Q: What does r²SCAN give for Sc3O2Se2 in C2/m?
A: The unscreened Drude ħω_p is 2.33 eV, the lowest principal unscreened plasma frequency is 1.45 eV, the lowest plasmon frequency is 1.57 eV, the transparency bandwidth above the plasmon resonance is 0.26 eV, the solar absorptivity of the opaque material is 75 % and the visible light transmittance of a 10 nm film is 88 %.

Task: estimate the r²SCAN result for the dysprosium gold aluminum silicide Dy2AuAl6Si4 in R-3m.
Answer: unscreened Drude ħω_p 4.18 eV, lowest principal unscreened plasma frequency 1.42 eV, lowest plasmon frequency 15.72 eV, solar absorptivity of the opaque material 48 %, visible light transmittance of a 10 nm film 23 % and spectral extent of optical hyperbolicity 0.48 eV

Task: estimate the r²SCAN result for Rh2Si in Pnma.
Answer: unscreened Drude ħω_p 3.17 eV, lowest principal unscreened plasma frequency 2.89 eV, plasmonic quality factor −ε1/ε2 at 633 nm 0.15, solar absorptivity of the opaque material 39 %, visible light transmittance of a 10 nm film 23 % and absorptive part ε2 of the interband dielectric function averaged from 800 to 2500 nm 44

Task: estimate the r²SCAN result for Cu2NiSn in P4/mmm.
Answer: unscreened Drude ħω_p 7.16 eV, lowest principal unscreened plasma frequency 6.51 eV, lowest plasmon frequency 15.87 eV, plasmonic quality factor −ε1/ε2 at 633 nm 0.40, solar absorptivity of the opaque material 34 % and visible light transmittance of a 10 nm film 30 %

Task: estimate the r²SCAN result for the calcium palladium indium boride Ca2Pd6InB in C2/m.
Answer: unscreened Drude ħω_p 4.02 eV, lowest principal unscreened plasma frequency 3.54 eV, lowest plasmon frequency 9.95 eV, plasmonic quality factor −ε1/ε2 at 633 nm 0.10, solar absorptivity of the opaque material 42 % and visible light transmittance of a 10 nm film 26 %

Task: estimate the r²SCAN result for ZrTiRh2 in Cmcm.
Answer: unscreened Drude ħω_p 3.36 eV, lowest principal unscreened plasma frequency 1.95 eV, lowest plasmon frequency 11.79 eV, solar absorptivity of the opaque material 45 %, visible light transmittance of a 10 nm film 23 % and spectral extent of optical hyperbolicity 0.00 eV